Computed values

* orthorhombic NbMo$_2$In$_9$ (Fmmm, #69): r2SCAN meta-GGA cell volume V 976.7 Å³, number of formula units Z 4, volume per atom 20.35 Å³
* SrRu2SnO6 (Fm-3m): SevenNet-0 (machine-learned potential) cell volume V 501.2 Å³, number of atoms in the cell 40
* rhombohedral HgCuTa$_2$O$_6$ (R32, #155): MACE-MPA-0 (machine-learned potential) cell volume V (hexagonal axes) 370.2 Å³, number of atoms in the cell 30
* orthorhombic Re$_2$NiSn$_3$ (Cmmm, #65): vdW-DF-C09 cell volume V 233.5 Å³, number of atoms in the cell 12
* tetragonal Mn$_4$Fe$_{11}$Ga$_5$ (P4/m, #83): r2SCAN meta-GGA cell volume V 249.8 Å³, number of formula units Z 1
* tetragonal Zr$_3$Si$_2$ (P4/mbm, #127): DFT (PBEsol) cell volume V 182.0 Å³, number of atoms in the cell 10
* Ca4PBr5 (C2/m): MS0 cell volume V (20 atoms) 626.4 Å³
* CuAlHfTiO6 (R3): DFT-LDA cell volume V (hexagonal axes, Z = 3) 297.6 Å³, volume per atom 9.921 Å³
* monoclinic PbSn$_9$ (C2, #5): MACE-MPA-0 (machine-learned potential) cell volume V (20 atoms) 579.4 Å³, volume per atom 28.97 Å³
* 9R-ZnS: Stillinger-Weber (force field) cell volume V (hexagonal axes) 355.5 Å³, number of atoms in the cell 18
* La2YTl3S3TeSe2 (P1): r2SCAN meta-GGA cell volume V (12 atoms) 370.4 Å³
* monoclinic TiNbMoSi$_6$ (P2, #3): PET-OMAD-S (machine-learned potential) cell volume V (9 atoms) 124.1 Å³
* orthorhombic Pb$_2$SSe (Pmm2, #25): r2SCAN meta-GGA cell volume V 113.4 Å³, number of formula units Z 1, volume per atom 28.34 Å³
* rhombohedral YNiO$_3$ (R$\bar{3}$c, #167): DFT (PBEsol) cell volume V (hexagonal axes, 30 atoms) 304.8 Å³
* orthorhombic BaCaTi$_2$O$_6$ (Amm2, #38): revTPSS cell volume V 246.1 Å³, number of formula units Z 2
* tetragonal rutile SnO$_2$: PBE+D3 cell volume V (Z = 2) 74.98 Å³